First-principles data

According to r2SCAN+rVV10, cubic ordered Cd0.875Zn0.125Te (F-43m, cubic) has a Te 5p electron count per atom (filled states) of 5.1 and an occupied Te 5p band center relative to the valence band maximum of -2.05 eV.
At the r2SCAN+rVV10 level, Pnma BaCl2(100) on Fm-3m PbS(100) shows an interfacial work of separation of 0.304 J/m², a minimum interfacial distance of 3.05 angstrom and an interface dipole potential of 0.131 eV.
At the r²SCAN level, rhombohedral Ca2Pt3Ge (R-3m, rhombohedral) shows a principal component of the electric field gradient at the calcium site of -0.28 ×10²¹ V/m², a Ca quadrupolar asymmetry parameter ηQ of 0.00, a Ca quadrupolar coupling constant CQ (absolute value) of 0.273 MHz, a highest-frequency Ca NQR line of 0.059 MHz and a Ge quadrupolar asymmetry parameter ηQ of 0.00.
According to r²SCAN, monoclinic Y2Al3Si2 (C2/m, monoclinic) has a Bader partial charge averaged over Y sites of 1.48 e, a Bader partial charge averaged over Al sites of 0.27 e and a Bader partial charge averaged over Si sites of -1.89 e.
According to r²SCAN, tetragonal LaAuIn5 (P4/mmm, tetragonal) has an ε″ (interband, 0.5 eV) of 93, an ε″ (interband, 0.75 eV) of 66, an ε″ (interband, 1 eV) of 37, an ε″ (interband, 1.25 eV) of 33, an ε″ (interband, 1.5 eV) of 33 and an ε″ (interband, 2 eV) of 22.
At the r2SCAN+rVV10 level, tetragonal FrSH (I4/m, tetragonal) shows a mean atomic volume of 26.7 Å^3/atom.
At the r²SCAN level, a (001)-oriented surface of orthorhombic La3FeO7 (Cmcm, orthorhombic) (half a plane of LaFe termination above 2 O, from the bulk band edges) shows a surface IP of 5.71 eV.
According to r²SCAN, tetragonal Sr2MgGa4Al3 (P-4m2, tetragonal) has a Mg quadrupolar coupling constant CQ (absolute value) of 4.56 MHz and a highest-frequency Mg NQR line of 1.37 MHz.
At the PBEsol level, tetragonal TaMn2 (I4/mmm, tetragonal) shows a DOS near EF (about ±0.2 eV) of 1.490 states/eV per atom and an average Fermi velocity of 2.428 10⁵ m/s.
At the r²SCAN level, cubic Ba2InRhO6 (Fm-3m, cubic) shows a magnetic polarization J of 0.17 T and a spin polarization at EF of -100 %.
At the r2SCAN+rVV10 level, W-site Ru (RuW) (4-fold site) in monoclinic La2W3O12 (C2/c, monoclinic) (substituted fraction x = 1/6) shows an energy of substitution of 6.41 eV.
At the HSE06 level, KMnP2Se7 (P1) shows a calculated Eg^dir of 0.57 eV.
At the r2SCAN+rVV10 level, monoclinic LiNpCl5 (C2/c, monoclinic) shows an E_f of -2.13 eV per atom.
According to r²SCAN, a (110)-oriented surface of tetragonal Tl2In2Ga2Te9 (P-4, tetragonal) has a surface energy of 0.15 J/m².
According to r2SCAN+rVV10, cubic Ir7Pt (Fm-3m, cubic) has a net magnetization of 0.00 μ_B/atom.
According to r²SCAN, Sr2Pd4Sn3Ge (P-4m2) has a free-carrier plasma energy without interband screening of 4.95 eV, a minimum unscreened plasma energy over polarizations of 3.22 eV, an energy of the lowest plasmon mode of 12.03 eV, a −ε1/ε2 at 633 nm of 1.3, a solar absorptance of an opaque sample of 31 % and a T_vis of a 10 nm film of 48 %.
According to r2SCAN with HSE06 band edges, Sc on the Ta site (ScTa) in double perovskite Ba2ScTaO6 (at the defect's most favorable μ limit) (remark: further charges may be stable) has a formation energy with the Fermi level at midgap of -1.30 eV.
According to r²SCAN, orthorhombic Hf3CoIr2 (Cmmm, orthorhombic) has a maximum sphere-projected spin moment of 1.66 μ_B.
At the r2SCAN+D4 level, hexagonal ThTe2 (P-62m, hexagonal) shows an E_f of -1.43 eV per atom.
At the r2SCAN+rVV10 level, an Ir(111) (Fm-3m)/ScAlO3(100) (Pnma) junction shows a minimum interfacial distance of 2.09 angstrom and an interface dipole potential of 1.37 eV.
At the PBEsol level, rhombohedral NdHgPO (R-3m, rhombohedral) shows a mean atomic volume of 19.0 Å^3/atom.
According to r2SCAN+rVV10 and r2SCAN, BaTe2F10 (C2/c) has an αe of 5.73, a hole Fröhlich parameter αh of 8.96 and an average longitudinal optical (LO) phonon energy of 41 meV.
According to r2SCAN+rVV10, monoclinic NbSe3 (P21/m, monoclinic) has a Se–Se nearest-neighbor distance of 2.53 angstrom and a minimum Nb–Se interatomic distance of 2.62 angstrom.
At the r²SCAN level, ThCr2Si2-type LaNi2As2 shows a width of the photon-energy range with hyperbolic dispersion of 0.00 eV and an average interband ε₂ between 800 and 2500 nm of 33.